First-principles data

rVV10 gives InGa2Te2Se [Cm] (-1.5% biaxial strain in the (001) plane) a lowest optical phonon at the zone centre (negative if imaginary) of 31.90 cm⁻¹. r2SCAN gives Fe2VGa [No. 225] a rms displacement along one axis at 298 K (Fe) of 0.065 Å, a rms displacement along one axis at 298 K (V) of 0.063 Å and a rms displacement along one axis at 298 K (Ga) of 0.067 Å. r²SCAN+U gives Cu2CoFe3(PO4)6 [R3] a net moment of 0.03 μB per atom. r2SCAN gives SrCaLa2Co [No. 123] a volume of 36.2 Å³ per atom. r²SCAN+rVV10 with HSE06 band edges predicts that Fe on Al's site in Al2BiSb [I-42d] (in the growth that favours it most) has a formation energy with Fermi level at valence band top (charge 0) of 2.60 eV, a formation energy with Fermi level at valence band top (charge -1) of 3.19 eV and a formation energy with Fermi level at valence band top (charge -2) of 4.56 eV. r²SCAN with HSE06 band edges predicts that a tin-for-bismuth substitution in monoclinic Ba2BiSbO6 has a transition level above valence band (+1/-1) of 2.21 eV and a transition level below conduction band (+1/-1) of 0.60 eV. r²SCAN with HSE06 band edges predicts that In on Cd's site in HgCd2O3 [R-3m] (in equilibrium with the phases into which the crystal would decompose) (remark: further charges may be stable; Its formation energy is below zero at every Fermi level, so either the crystal takes up this defect in bulk, or a competing phase that would limit it isn't listed) has a formation energy with Fermi level in mid gap of -0.76 eV. r2SCAN predicts that VNi4Pt4 [No. 139] has a unscreened plasma energy of free electrons of 4.81 eV, a least unscreened plasma energy over polarisations of 4.45 eV, a plasmonic quality −ε1/ε2 at 633 nm of 0.39, a sunlight absorbed by an opaque piece of 28 %, a daylight through a 10 nm film of 11 % and a width of hyperbolic range of 0.00 eV. MEAM (force field) gives MoPt2 [No. 71] (+1.6% biaxial strain parallel to (100)) a lowest optical phonon at the zone centre (negative if imaginary) of 68.11 cm⁻¹. r²SCAN+rVV10 predicts that CrSeS [No. 186] (at T = 600 K) has a median speed (heat carriers along the worst direction) of 1.2 km/s and a median lifetime (heat carriers along the worst direction) of 29 ps. r2SCAN gives BaIr2In9 [No. 191] a phonon energy below which half of the resistivity at 77 K lies of 7.4 meV. r2SCAN predicts that Mn3FeP2 [No. 26] has a net moment of 0.00 μB per atom.